Simulation summary

Compound	Symmetry	Theory	Result
Ni3Fe2	C2/m	MACE-MPA-0 (machine-learned potential)	conventional cell volume (Z = 2) 113.4 Å³
Sm3B4N	R-3m	DFT-PBE	conventional cell volume (hexagonal axes, 24 atoms) 330.7 Å³
V2O5	C2/m	r²SCAN+U+rVV10	conventional cell volume (Z = 4) 349.2 Å³
Nb3Ti	P2/m	DFT-PBEsol	conventional cell volume 68.73 Å³; number of formula units Z 1
Zn15Mg2Sr2	R-3m	DFT-r2SCAN	conventional cell volume (hexagonal axes) 977.5 Å³; number of atoms in the cell 57
MgZnGaAl2	I4mm	DFT-r2SCAN	conventional cell volume 179.8 Å³; number of formula units Z 2
AgAuZr6	Pm-3	MS1	conventional cell volume 167.8 Å³; number of formula units Z 1
RbCs3OBr2	Immm	DFT-PBEsol	conventional cell volume (14 atoms) 558.8 Å³
Zn3PbSSe3	Pmm2	DFT-PBEsol	conventional cell volume 197.3 Å³; number of atoms in the cell 8
InBN2	P-6m2	r²SCAN+rVV10	conventional cell volume (4 atoms) 56.49 Å³
CeHg3	P63/mmc	DFT-PBEsol	conventional cell volume (Z = 2) 190.4 Å³
MgSc2GeP4	P21/m	r²SCAN+rVV10	conventional cell volume (Z = 4) 617.6 Å³; volume per atom 19.30 Å³
BaMgBiF	P4/nmm	DFT-r2SCAN	conventional cell volume (8 atoms) 215.6 Å³
ZnFeHf2	P4/mmm	DFT-PBEsol	conventional cell volume (4 atoms) 64.59 Å³; volume per atom 16.15 Å³
Mo2W3HfN6	P-3m1	DFT-PBEsol	conventional cell volume 121.5 Å³; number of formula units Z 1; volume per atom 10.13 Å³
Al2YLaO6	R32	DFT-PBEsol	conventional cell volume (hexagonal axes) 314.7 Å³; number of formula units Z 3